DFT results

* rhombohedral In$_2$MgSe$_4$ (R$\bar{3}$m): r2SCAN+rVV10 vibrational entropy (50 K) 40.6 J/(mol K), vibrational entropy (100 K) 104.3 J/(mol K), vibrational entropy (200 K) 201.6 J/(mol K), vibrational entropy (298 K) 266.7 J/(mol K), vibrational entropy (600 K) 385.0 J/(mol K), vibrational entropy (1000 K) 473.9 J/(mol K)
* tetragonal Ge$_3$Pt$_4$SbY$_2$ (P$\bar{4}$m2): r²SCAN energy above hull 101 meV/atom, cohesive energy 5.39 eV/atom, states at Fermi level 0.55 per eV per atom, unenhanced Sommerfeld coefficient 13.0 mJ/(mol K²), density 11.2 g/cm³, formation energy with spin-orbit coupling -0.855 eV/atom
* tetragonal Mn$_4$NiZr$_5$ (P4/mmm): r²SCAN energy above hull 115 meV/atom, cohesive energy 4.68 eV/atom, states at Fermi level 0.70 per eV per atom, unenhanced Sommerfeld coefficient 16.4 mJ/(mol K²), density 6.65 g/cm³
* trigonal Ag$_2$CaSe$_2$ (P$\bar{3}$m1): r²SCAN vibrational entropy (50 K) 40.5 J/(mol K), vibrational entropy (100 K) 97.0 J/(mol K), vibrational entropy (200 K) 173.0 J/(mol K), vibrational entropy (298 K) 220.5 J/(mol K), vibrational entropy (600 K) 306.5 J/(mol K), vibrational entropy (1000 K) 370.0 J/(mol K)
* hexagonal CoV(10$\bar{1}$0) surface (P6$_3$/mmc), 4.1 Å film: PBEsol+DMFT electronic heat capacity coefficient γ 12.754 mJ/(mol K²)
* Mg5NbIr6 (Immm): r²SCAN energy above hull 20 meV/atom, cohesive energy 5.30 eV/atom, states at Fermi level 0.34 per eV per atom, unenhanced Sommerfeld coefficient 9.6 mJ/(mol K²), density 12.66 g/cm³, formation energy with spin-orbit coupling -0.469 eV/atom
* Sr2CaF6 (Immm): r²SCAN isochoric heat capacity (50 K) 31.5 J/(mol K), isochoric heat capacity (100 K) 103.5 J/(mol K), isochoric heat capacity (200 K) 177.3 J/(mol K), isochoric heat capacity (298 K) 200.7 J/(mol K), isochoric heat capacity (600 K) 218.7 J/(mol K), isochoric heat capacity (1000 K) 222.3 J/(mol K)
* orthorhombic Mo$_{13}$Ta$_3$ (Amm2): r²SCAN energy above hull 10 meV/atom, cohesive energy 6.16 eV/atom, states at Fermi level 0.51 per eV per atom, unenhanced Sommerfeld coefficient 19.0 mJ/(mol K²), density 11.6 g/cm³, formation energy with spin-orbit coupling -0.101 eV/atom
* ThCr2Si2-type Fe$_2$Ge$_2$Tb(1 0 0) surface, 4.0 Å film: PBEsol+DMFT electronic heat capacity coefficient γ 56.00 mJ/(mol K²)
* Mo2C (Pbcn), spin-orbit: if heavy: r2SCAN with the coupling to phonons Sommerfeld coefficient γ in r2SCAN, with any correction for spin-orbit coupling 6.40 mJ/(mol K²); vs measured: Sommerfeld coefficient 6.81 mJ/(mol K²) (alpha-Mo2C, orthorhombic, polycrystal, nominal composition Mo0.65C0.35, calorimetry)
* tetragonal PtRu (P4/mmm), +5.4% shear strain between [100] and [001]: PBEsol+DMFT electronic heat capacity coefficient γ 7.820 mJ/(mol K²)
* cubic GaNi$_2$Sc (Fm$\bar{3}$m): r²SCAN energy above hull 26 meV/atom, cohesive energy 4.60 eV/atom, states at Fermi level 0.57 per eV per atom, unenhanced Sommerfeld coefficient 5.40 mJ/(mol K²), density 7.18 g/cm³